Calculated properties

- Y₆Mg₂₃Cu (space group Fm3̄m): DFT-r2SCAN 11 component of the elastic stiffness tensor in Voigt notation 57.2 GPa, 12 component of the elastic stiffness tensor in Voigt notation 36.5 GPa, 44 component of the elastic stiffness tensor in Voigt notation 30.9 GPa
- Sr₂NiPd (space group P6₃/mmc): DFT-HSE06 total magnetic moment per atom 0.08 Bohr magnetons per atom
- KNiAsCl6 (space group P312): r2SCAN+U+rVV10 magnetic moment at the Ni site 1.69 Bohr magnetons, magnetic moment at the Cl site 0.04 Bohr magnetons
- RuAg7 (space group I4/mmm): DFT-PBEsol electronic density of states near the Fermi level (within about 0.4 eV) 0.703 states/eV per atom, Hill-averaged shear modulus G_H 35.70 GPa, VRH Young's modulus 98.17 GPa, highest Γ-point phonon frequency of the simulation cell 194.4 cm^-1, largest local spin magnetic moment μ_spin 0.849 Bohr magnetons, Voigt-Reuss-Hill Poisson ratio ν_VRH 0.375
- Ca₃In (space group P6₃/mmc): DFT-r2SCAN G 16.6 GPa, Young's modulus (Y) 41.5 GPa, Poisson's ratio (μ) 0.25, ρ_calc 2.86 g/cm³, inverse volume compressibility 27.6 GPa, elastic anisotropy (universal index) 0.85
- Ag6MgF12 (space group R-3): DFT-r2SCAN ρ_calc 5.58 g/cm³, E_hull (compound itself excluded from the hull) 25 meV atom⁻¹, E_coh 3.21 eV/atom, electronic DOS g(E_F) 0.33 per eV per atom
- amorphous Hf51Al49 oxide: r2SCAN+rVV10 (remark: a learned potential made the glass) Cahill-Pohl lower limit to the thermal conductivity at 300 K 1.1 W/m-K, high-temperature limit of the Cahill-Pohl minimum thermal conductivity 1.3 W/m-K, longitudinal wave velocity 5.69 km s⁻¹, transverse sound speed c_T 3.04 km s⁻¹
- Cu₄Te₅Se (space group Pmmn): DFT-r2SCAN 3d-projected local density of states at the Fermi level per eV per copper atom 0.33, 5s-projected local density of states at the Fermi level per eV per tellurium atom 0.018, 5p-projected local density of states at the Fermi level per eV per tellurium atom 0.71, 4p-projected local density of states at the Fermi level per eV per selenium atom 0.62